First-principles data

| Formula | Symmetry | Case | Method | Remark | Result | measured |
|---|---|---|---|---|---|---|
| Al2CoNi2Pt | P4mm | (110)-oriented surface, 6.0 Å film | PBEsol+DMFT | doubtful: the k-mesh, or the interpolation on it, may be too coarse | γ 42.822 mJ/(mol K²) | - |
| HfZrAu | I4mm | - | DFT-r2SCAN | - | energy above hull (E_hull) 0.0 meV atom⁻¹; cohesive energy 5.62 eV per atom; N(EF) 0.37 per eV per atom; Sommerfeld constant without mass enhancement 2.61 mJ/(mol K²); ρ_calc 12.45 g/cm^3; ΔHf (incl. SOC) -0.482 eV per atom | - |
| Ba3Rh2Au2 | C2/m | - | DFT-r2SCAN | - | cohesive energy 3.93 eV per atom; N(EF) 0.39 per eV per atom; Sommerfeld constant without mass enhancement 6.44 mJ/(mol K²); ρ_calc 8.00 g/cm^3; ΔHf (incl. SOC) -0.513 eV per atom | - |
| Fe2VSn | Fm-3m | - | DFT-r2SCAN | - | constant-volume heat capacity at 50 K 18.4 J/(mol K); constant-volume heat capacity at 100 K 55.2 J/(mol K); constant-volume heat capacity at 200 K 84.4 J/(mol K); constant-volume heat capacity at 298 K 92.4 J/(mol K); constant-volume heat capacity at 600 K 98.0 J/(mol K); constant-volume heat capacity at 1000 K 99.2 J/(mol K) | - |
| Mg3IrO5 | Pmn21 | - | PET-OMat, harmonic, on a structure that the potential relaxed and DFT didn't | - | upper edge divided by lower edge of the lowest-frequency gap in the phonon spectrum computed with a machine-learning force field (1 without a gap) 1; vibrational zero-point energy calculated with a machine learning force field 70.7 meV atom⁻¹; MLIP vibrational entropy S_vib at 298 K 143.1 J/(mol K) | - |
| Ni2RuY4 | C2/m | - | DFT-r2SCAN | - | energy above hull (E_hull) 91 meV atom⁻¹; cohesive energy 4.85 eV per atom; N(EF) 0.69 per eV per atom; Sommerfeld constant without mass enhancement 11.34 mJ/(mol K²); ρ_calc 6.09 g/cm^3 | - |
| CoIn4 | Pm-3m | - | DFT-PBEsol | - | minimum optical phonon frequency ω_min at the Γ point (imaginary modes negative) 40.43 cm^-1; direction-averaged CLTE at 300 K 11.19 10⁻⁶/K; mode-averaged Grüneisen parameter at T = 300 K 1.280; isobaric heat capacity at 300 K 123.50 J/(mol K); absolute entropy at 298.15 K 246.00 J/(mol K) | - |
| Ru4Ti5Zn | P4/mmm | - | DFT-r2SCAN | - | energy above hull (E_hull) 12 meV atom⁻¹; cohesive energy 5.72 eV per atom; N(EF) 0.21 per eV per atom; Sommerfeld constant without mass enhancement 5.1 mJ/(mol K²); ρ_calc 8.08 g/cm^3 | - |
| CdO | R3m | - | DFT-r2SCAN | - | constant-volume heat capacity at 50 K 14.0 J/(mol K); constant-volume heat capacity at 100 K 23.2 J/(mol K); constant-volume heat capacity at 200 K 36.4 J/(mol K); constant-volume heat capacity at 298 K 42.6 J/(mol K); constant-volume heat capacity at 600 K 47.8 J/(mol K); constant-volume heat capacity at 1000 K 49.2 J/(mol K) | CdO (rock-salt, Fm-3m): heat capacity 43.4 J/(mol K) |
| F6In2Si | Fmmm | - | r²SCAN+rVV10 | - | constant-volume heat capacity at 50 K 66.6 J/(mol K); constant-volume heat capacity at 100 K 102.6 J/(mol K); constant-volume heat capacity at 200 K 152.1 J/(mol K); constant-volume heat capacity at 298 K 180.9 J/(mol K); constant-volume heat capacity at 600 K 210.6 J/(mol K); constant-volume heat capacity at 1000 K 219.6 J/(mol K) | - |
| AgGa2Sc5 | I4/mcm | - | DFT-r2SCAN | - | energy above hull (E_hull) 39 meV atom⁻¹; cohesive energy 4.02 eV per atom; N(EF) 0.90 per eV per atom; Sommerfeld constant without mass enhancement 16.96 mJ/(mol K²); ρ_calc 4.62 g/cm^3 | - |
| AuInZn | F-43m | - | DFT-r2SCAN | - | energy above hull (E_hull) 28 meV atom⁻¹; cohesive energy 2.66 eV per atom; N(EF) 0.33 per eV per atom; Sommerfeld constant without mass enhancement 2.37 mJ/(mol K²); ρ_calc 10.02 g/cm^3; ΔHf (incl. SOC) -0.245 eV per atom | - |